Computed values

Calculations on WRu₄Al₃ (Pmmm, #47) with GGA-PBEsol yield a unit cell volume of 109.0 Å³ and a number of atoms in the cell of 8.
Calculations on V4GePN2 (P-6m2) with HISS yield a unit cell volume (Z = 1) of 87.88 Å³ and a volume per atom of 10.99 Å³.
With SevenNet-l3i5 (machine-learned potential), we obtain for MgAgZn₂Se₄ (C2, #5) a cell volume V (Z = 2) of 402.8 Å³.
With GGA-PBE, we obtain for alpha-titanium a unit-cell volume of 34.71 Å³, a number of atoms in the cell of 2 and a volume per atom of 17.35 Å³.
With rev-vdW-DF2, we obtain for TaWSe₄ (P6̄m2, #187) a unit cell volume (Z = 1) of 128.0 Å³.
With r²SCAN, we obtain for Ti2BN (I41/amd) a cell volume (Z = 8) of 323.2 Å³.
With PET-MAD-S 1.6 (machine-learned potential), we obtain for V₃Ru₃Ga₂ (R3m, #160) a unit cell volume (hexagonal axes) of 323.4 Å³, a number of atoms in the cell of 24 and a volume per atom of 13.47 Å³.
Calculations on orthorhombic zinc silicon nitride with r²SCAN yield a volume of the conventional unit cell (16 atoms) of 164.3 Å³ and a volume per atom of 10.27 Å³.
With r²SCAN, we obtain for MgIrGa5 (P4/mmm) a cell volume V (7 atoms) of 118.3 Å³ and a volume per atom of 16.90 Å³.
With HSE, we obtain for AuAlO₂ (I4̄m2, #119) a conventional cell volume (8 atoms) of 110.2 Å³.
With HSE, we obtain for Sr₁₆HfSn₁₅O₄₈ (I4/m, #87) a unit cell volume (160 atoms) of 2114 Å³.
Calculations on CdSnGePAs (P1, #1) with optB86b-vdW yield a unit cell volume (5 atoms) of 122.1 Å³.
With PET-MAD-S 1.6 (machine-learned potential), we obtain for silicon(IV) oxide (SiO₂) (I4₁/amd, #141) a volume of the unit cell (Z = 4) of 102.1 Å³ and a volume per atom of 8.505 Å³.
Calculations on bismuth oxyselenide (Bi₂O₂Se) (I4/mmm, #139) with LAK yield a volume of the conventional unit cell of 196.8 Å³ and a number of atoms in the cell of 10.
With GGA-PBEsol, we obtain for PdPt₃As₈ (R3̄, #148) a volume of the unit cell (hexagonal axes) of 642.9 Å³ and a number of formula units Z of 3.
Calculations on Sc₂RuAgC (P4/mmm, #123) with SevenNet-0 (machine-learned potential) yield a unit-cell volume of 81.95 Å³ and a number of atoms in the cell of 5.
Calculations on CsKNO₈Br (I4̄m2, #119) with LDA yield a conventional cell volume of 378.4 Å³ and a number of atoms in the cell of 24.
With r²SCAN, we obtain for BaSiB2Se6 (P1) a cell volume V (10 atoms) of 228.4 Å³.
Calculations on Co₂NiSi₆ (P3̄m1, #164) with SevenNet-l3i5 (machine-learned potential) yield a volume of the unit cell (9 atoms) of 116.3 Å³ and a volume per atom of 12.93 Å³.
Calculations on K₂Mg₂BiSb (P4/nmm, #129) with rev-vdW-DF2 yield a cell volume of 388.9 Å³, a number of atoms in the cell of 12 and a volume per atom of 32.41 Å³.
With r2SCAN+rVV10, we obtain for Cs2BaHgSb2 (Pmc21) a unit cell volume (12 atoms) of 486.2 Å³.
With r2SCAN+rVV10, we obtain for carbon bisulfide (CS₂) (Pa3̄, #205) a unit-cell volume of 312.0 Å³ and a number of atoms in the cell of 12.
Calculations on VWB₄ (Pmmm, #47) with HISS+SOC yield a volume of the unit cell of 48.38 Å³, a number of atoms in the cell of 6 and a volume per atom of 8.063 Å³.
With GGA-PBE, we obtain for Si₂CGe (P3m1, #156) a conventional cell volume (4 atoms) of 64.40 Å³.
With r²SCAN, we obtain for YNiP (I41md) a volume of the unit cell of 201.8 Å³ and a number of atoms in the cell of 12.
Calculations on Co₂CrTe₆ (R3, #146) with r²SCAN yield a cell volume (hexagonal axes) of 629.9 Å³ and a number of formula units Z of 3.
With r2SCAN0, we obtain for LiCa₇Te₈F₄₈ (I4mm, #107) a volume of the unit cell (128 atoms) of 2523 Å³ and a volume per atom of 19.71 Å³.
Calculations on MgYScIn (F4̄3m, #216) with r2SCAN+rVV10 yield a unit-cell volume of 387.5 Å³ and a number of atoms in the cell of 16.
Calculations on Y₅AsTe₄ (I4/mmm, #139) with r2SCAN+rVV10 yield a unit cell volume of 563.8 Å³ and a number of formula units Z of 2.
With r²SCAN, we obtain for K2ZnCdSTe2 (Cm) a cell volume V of 443.6 Å³ and a number of atoms in the cell of 14.
With r²SCAN, we obtain for Zn₂PbSb₂ (I4cm, #108) a volume of the unit cell (20 atoms) of 517.4 Å³.
With r²SCAN, we obtain for SrPdGeSi2 (I4mm) a volume of the unit cell (10 atoms) of 193.3 Å³.